DFT (LDA) predicts that HgAl2SnO6 in R-3 has a unit cell volume (hexagonal axes, 30 atoms) of 370.3 Å³.
SevenNet-l3i5 (machine-learned potential) predicts that Ag1 Al4 Ni3 in Cmmm (remark: doubtful: it relaxed to a cell whose proportions differ from the given one's by over 8%) has a conventional cell volume of 210.4 Å³, a number of atoms in the cell of 16 and a volume per atom of 13.15 Å³.
DFT-PBEsol predicts that Br6 Ir1 K1 Na1 Rb1 in Cm has a cell volume V of 648.0 Å³, a number of formula units Z of 2 and a volume per atom of 32.40 Å³.
DFT-PBEsol gives Ca1 Cu1 Pt4 in Cmmm a unit cell volume of 205.2 Å³, a number of atoms in the cell of 12 and a volume per atom of 17.10 Å³.
DFT-PBE predicts that Sr2NbRuO6 in I4/m has a unit-cell volume of 259.6 Å³ and a number of formula units Z of 2.
DFT-r2SCAN gives cubic perovskite PbMoO3 in Pm-3m a unit-cell volume (Z = 1) of 63.33 Å³.
DFT-r2SCAN gives Mn5Ni7Cu4Ge4 in C2 a cell volume (Z = 2) of 488.8 Å³ and a volume per atom of 12.22 Å³.
DFT-PBEsol predicts that Al1 In2 P3 in P3m1 has a unit cell volume (6 atoms) of 142.0 Å³.